DFT results

Ca3InGa3 (space group C2/m, No. 12) by r²SCAN -> field gradient Vzz (In) 5.62 ×10²¹ V/m², field gradient's asymmetry (In) 0.81, quadrupole coupling size (In) 105 MHz, highest NQR line (In) 16.5 MHz
PbUO4 (space group Pbcm), at 300 K by r²SCAN -> frequency below which heat is carried in 100 nm grains (50%) 105 cm-1, frequency below which heat is carried in 100 nm grains (90%) 407 cm-1
RbNa2AuO2 (space group Pnnm, No. 58) by HSE -> electronic permittivity 3.19, refractive index 1.79, birefringence 0.053, reflectance below the gap 0.080, electronic polarisability 11.4 Å³ per formula unit
K2GeVF6 (space group P-1) by HSE -> calculated band gap 3.49 eV
CaLa2Ni4In2 (space group C2/m) by r²SCAN -> permittivity at 633 nm (ε1) -0.95, permittivity at 633 nm (ε2) 18
L21 TaNi2Al by SCAN -> density of states within about 0.2 eV of the Fermi level 0.532 states/eV per atom, mean Fermi velocity 4.019 10⁵ m/s
NaEuS2 (space group R-3m) by GGA-PBEsol -> volume 23.0 Å³/atom
Sr3Zn3Ga (space group P-1) by HSE (remark: doubtful: it includes the strain energy of another functional's geometry) -> energy of formation -0.23 eV/atom
HfTaTi2N4 (space group I4/mmm, No. 139), on the lattice of HfZrTi2N4 by GGA-PBEsol -> resistivity from phonons at 300 K (in the basal plane) 33.82 μΩ cm, resistivity from phonons at 300 K (along c) 31.63 μΩ cm, electron-phonon coupling constant λ 1.472, electrons' mean free path at 300 K 1.844 nm
La3Cu2Sn4 (space group C2/m, No. 12) by r²SCAN -> interband ε2 (0.5 eV) 24, interband ε2 (0.75 eV) 19, interband ε2 (1 eV) 25, interband ε2 (1.25 eV) 28, interband ε2 (1.5 eV) 24, interband ε2 (2 eV) 15
ordered inverse spinel Mg2TiO4, substitutional calcium impurity at the magnesium site (6-fold site), 1 in 8 by r²SCAN -> lattice constant a 6.056 Å, lattice constant c 8.451 Å, mean distance from the doped site to its 6 nearest neighbours 2.245 Å, change in volume per atom 3.484 %
TlCdBr2F (space group P21/m, No. 11) by r²SCAN+rVV10 shifted to the HSE06 gap -> onset of direct absorption at 1 per μm 4.26 eV, calculated onset above band gap 0.04 eV, onset of direct absorption at 10 per μm 4.67 eV, direct absorption at 589 nm 0.00 per μm, efficiency of an ideal solar cell 0.5 μm thick by direct absorption 0.0 %